First-principles data

| Crystal | Symmetry | System | Method | Remark | Result |
|---|---|---|---|---|---|
| ferroelectric orthorhombic HfO2 | - | pair made of a tantalum dopant on a hafnium site and a scandium dopant on a hafnium site (Ta_Hf–Sc_Hf) | HSE | some electrons of Sc_Hf–Ta_Hf(-4) may be the host's own | metastable (3-/4-) level relative to the valence band maximum 5.38 eV; metastable (3-/4-) level's depth below the conduction band minimum 0.71 eV |
| TaPt2 | Cmcm, no. 63 | - | r²SCAN | - | phonon energy ħω below which 50% of the resistivity ρ(77 K) arises 9.1 meV |
| WC-type ZrTe | - | holes | r2SCAN with spin–orbit coupling | The undoped crystal's own electrons and holes change the coefficient by 10 μV/K or more up to 10²⁰ per cm³ at 300 K, up to 10²⁰ at 600 K and up to 10²¹ at 900 K, and the second set's often at heavier doping and lower temperature too. Those values hang on the overlap, and on giving electrons and holes the same relaxation time. r2SCAN can close a real gap. HSE06 gives these bands no gap | Seebeck coefficient (1e+18 cm⁻³ doping, 600 K) 42 μV/K; Seebeck coefficient (1e+19 cm⁻³ doping, 600 K) 43 μV/K; Seebeck coefficient (1e+20 cm⁻³ doping, 600 K) 53 μV/K; Seebeck coefficient (1e+21 cm⁻³ doping, 600 K) 55 μV/K |
| BaLaBiCuO5 | P4mm, no. 99 | - | r²SCAN | - | ΔE_f -2.17 eV per atom |
| ordered Si0.75Ge0.25S | Cm, no. 8 | - | DFT-LDA | - | ΔE_f -0.45 eV per atom |
| RbCdF3 | R-3c, no. 167 | - | r²SCAN | - | calculated bandgap 4.00 eV |
| Y2Pd2Sn | Immm | - | r²SCAN | - | D(E_F) with spin-orbit interaction 0.34 per eV per atom |
| InAl3Sb4 | P3m1 | - | PBEsol+SOC | - | lowest optical-branch frequency at the BZ center (negative for an imaginary mode) 31.16 cm^-1 |
| Cs2Au3Bi4 | Fmmm, no. 69 | - | r²SCAN | - | density ρ 8.36 g/cm^3; energy relative to competing phases 32 meV/atom; atomisation energy per atom 2.59 eV per atom; electronic DOS g(E_F) 0.33 per eV per atom |
| Cu2HgBr2I2 | P1 | - | GGA-PBEsol | - | aggregate shear-wave velocity V_S 1.194 km/s; elastic Debye temperature θ_D 128.6 K |
| VWIr2 | Cmmm, no. 65 | - | r²SCAN | - | EFG V_zz (V) -2.03 ×10²¹ V/m²; electric field gradient asymmetry η at the vanadium nucleus 0.68; unsigned quadrupole coupling constant (QCC) of V 2.55 MHz; V NQR frequency ν_NQR (highest line) 0.520 MHz; EFG V_zz (W) -6.79 ×10²¹ V/m² |
| F-43m ZnS(110) on P213 RuSi(110) | - | - | r2SCAN+rVV10 with HSE06 band edges | - | valence band offset E_v(ZnS) − E_v(RuSi) -1.98 eV; conduction band offset E_c(ZnS) − E_c(RuSi) 0.730 eV |
| BaAgZnGa2 | I-4m2 | - | r²SCAN | - | NN Ga–Ga separation 2.60 Å; first-neighbor distance r(Ag–Ga) 2.67 Å; first-neighbor distance r(Zn–Ga) 2.67 Å; first-neighbor distance r(Ba–Ag) 3.50 Å |
| Pa8HfS17 | C2/m, no. 12 | - | r²SCAN | - | first-neighbor distance r(Hf–S) 2.45 Å; first-neighbor distance r(Pa–S) 2.73 Å |
| interface of CaxPb1−xSnO3 (x = 0.5) with CaHfxSn1−xO3 (x = 0.75) grown on CaHf0.75Sn0.25O3(001) | - | - | a dielectric-dependent hybrid with spin–orbit coupling | this method failed a lab check: barrier for electrons | conduction band offset E_c(CaHf0.75Sn0.25O3) − E_c(Ca0.5Pb0.5SnO3) 2.022 eV |
| VO(OH)2 | C2/c, no. 15 | - | r2SCAN+U+rVV10 | - | Curie temperature 6.3 K; mean-field ordering temperature 13 K; Weiss constant θ 13 K; energy span of the magnon dispersion 15 meV; spin-wave stiffness coefficient 7.8 meV Å²; exchange stiffness 0.06 pJ/m |
| Ba4SrPu3O12 | Im-3m, no. 229 | - | r²SCAN | - | first-neighbor distance r(Pu–O) 2.04 Å; first-neighbor distance r(Sr–O) 2.37 Å; first-neighbor distance r(Ba–O) 3.12 Å |
| Sc2FeAl8 | P4/mmm, no. 123 | - | r²SCAN | - | single-crystal elastic constant C11 200 GPa; single-crystal elastic constant C12 34.6 GPa; single-crystal elastic constant C13 51.3 GPa; single-crystal elastic constant C33 191 GPa; single-crystal elastic constant C44 82.7 GPa; single-crystal elastic constant C66 72.9 GPa |
| RbCrSe2O8 | P-3, no. 147 | in the RbCrS2O8 lattice | vdW-DF2 | - | net spin moment 0.25 Bohr magnetons per atom |
| La2Zn2O5 | Pnma, no. 62 | (010) face, ZnO-terminated, with O beneath, from the bulk band edges | r²SCAN | - | CBM depth below vacuum 2.40 eV |
| YPdIn2 | I4mm | - | r²SCAN | - | single-crystal elastic constant C11 138 GPa; single-crystal elastic constant C12 60.2 GPa; single-crystal elastic constant C13 68.5 GPa; single-crystal elastic constant C33 143 GPa; single-crystal elastic constant C44 53.9 GPa; single-crystal elastic constant C66 45.8 GPa |
| Cu8P2S5 | Pmn2_1, no. 31 | element: Cu, temperature: 600, vacancies: 0 | PET-MAD corrected by r2SCAN, by classical dynamics | - | log D_tr (or upper bound) for Cu in the ideal lattice at T = 600 K -6.15 log₁₀ of cm²/s; log₁₀ Cu-ion conductivity (or upper bound) of the defect-free crystal at 600 K from MD with a DFT-corrected potential -1.07 S/cm; Arrhenius activation energy of copper diffusivity in the pristine bulk crystal from MD simulations using a DFT-corrected machine-learning potential 0.46 eV |
| spinel GeSi2N4 | - | at p = 7.5 GPa | r²SCAN | - | lowest optical-branch frequency at the BZ center (negative for an imaginary mode) 270.1 cm^-1; average lattice thermal conductivity at 300 K 107.9 W/m-K; mean κ_lat of the monoisotopic crystal at T = 300 K 120.4 W/m-K |
| tetragonal ZnF2(110)/monoclinic Lu2SiO5(10-1) stack | - | - | r2SCAN+rVV10 | - | work of interfacial separation 1.17 J m-2; minimum atom–atom distance between film and substrate 1.99 Å; interface dipole potential step ΔV 0.892 eV |